r²SCAN+U gives a random alloy of LuV0.5Mn0.5O3 (Pnma) an average magnitude of the local Mn spin moment (atomic spheres) of 3.48 Bohr magnetons and an average magnitude of the local V spin moment (atomic spheres) of 1.42 Bohr magnetons.
r²SCAN predicts that a randomly substituted solid solution of Mn0.5Zn0.5Se (No. 216) has an average magnitude of the local Mn spin moment (atomic spheres) of 4.25 Bohr magnetons.
r²SCAN predicts that a randomly substituted solid solution of Nb0.25Hf0.75O2 (No. 14) has an average magnitude of the local Nb spin moment (atomic spheres) of 0.43 Bohr magnetons.